Calculated properties

Within r2SCAN+U, Sr3NiO5 [C2/m] (remark: the magnetic order is undecided) is found to have a total magnetic moment of 0.41 μB/formula unit. Within r2SCAN+rVV10, CrPTeS3 [C2/m] is found to have a total magnetic moment of 0.00 μB/formula unit. plattnerite (O2Pb) was studied in HSE06, where its total magnetic moment equals 0.00 μB/formula unit. Within LDA, Co2Fe9Pt [P4/mmm] (remark: another spin order may be lower) is found to have a total magnetic moment of 25.77 μB/formula unit. YAlF6 [R-3] was studied in r2SCAN, where its total magnetic moment equals 0.00 μB/formula unit. chalcopyrite CuGaTe2 was studied in r2SCAN, where its total magnetic moment equals 0.00 μB/formula unit. Within PBE, Br3Mo [Pmmn] (remark: in its own antiferromagnetic order) is found to have a total magnetic moment of 0.00 μB/formula unit. AcNaS2 [I4_1/amd] was studied in r2SCAN+rVV10, where its total magnetic moment equals 0.00 μB/formula unit. Within r2SCAN, H2In3PTe3 [P1] is found to have a total magnetic moment of 0.00 μB/formula unit. LaFe2Si [R-3m] was studied in PBEsol (remark: other calculations of this phase find no net moment), where its total magnetic moment equals 2.39 μB/formula unit. AlLaSi [I4_1md] was studied in r2SCAN, where its total magnetic moment equals 0.00 μB/formula unit. Mo7OsSe16 [Cm] was studied in optB88-vdW, where its total magnetic moment equals 0.00 μB/formula unit. Within r2SCAN, EuH4MgNi [P2_13] is found to have a total magnetic moment of 7.0 μB/formula unit. AgN2Ta [I-42d] was studied in r2SCAN, where its total magnetic moment equals 0.00 μB/formula unit. Within r2SCAN, Hf5Si3 [Pnma] is found to have a total magnetic moment of 0.00 μB/formula unit. WRe3C2 [P-3m1] was studied in r2SCAN, where its total magnetic moment equals 0.00 μB/formula unit.